r2SCAN+D4 predicts that IrSbTh [F-43m] has a unit-cell volume of 303.0 Å³ and a number of formula units Z of 4.
r2SCAN gives KAlOS [Cmce] a unit cell volume of 689.3 Å³, a number of atoms in the cell of 32 and a volume per atom of 21.54 Å³.
r2SCAN+rVV10 predicts that Bi5Ca2Sr5 [C2/m] has a unit-cell volume (Z = 2) of 951.8 Å³.
MS1 gives AlGe2Sb [I-42d] a unit-cell volume (Z = 4) of 424.8 Å³ and a volume per atom of 26.55 Å³.
PET-MAD-S 1.6 (machine-learned potential) gives BrClGeI2Rb2 [Immm] a unit-cell volume of 529.4 Å³, a number of formula units Z of 2 and a volume per atom of 37.81 Å³.
r2SCAN+rVV10 gives KRb3Se6U2 [C2/m] a cell volume of 785.5 Å³ and a number of formula units Z of 2.
PBE predicts that AlGaN3Sc [C2/c] has a volume of the conventional unit cell of 239.5 Å³, a number of atoms in the cell of 24 and a volume per atom of 9.980 Å³.
PBEsol predicts that Hf2SnSiO8 [Imm2] has a conventional cell volume of 270.6 Å³ and a number of formula units Z of 2.
SevenNet-0 (machine-learned potential) predicts that Co6IrGe4 [P3m1] has a volume of the conventional unit cell of 145.3 Å³ and a number of formula units Z of 1.
r2SCAN+D3(BJ)-ATM gives MgCd2Zn2Se5 [R3m] a conventional cell volume (hexagonal axes) of 764.9 Å³ and a number of formula units Z of 3.
PBE gives ordered Hf1.5Zr0.5TaN3 [C2] a volume of the unit cell of 273.6 Å³, a number of atoms in the cell of 24 and a volume per atom of 11.40 Å³.
r2SCAN gives Cu2Fe5S8 [P1] a unit cell volume of 287.7 Å³, a number of formula units Z of 1 and a volume per atom of 19.18 Å³.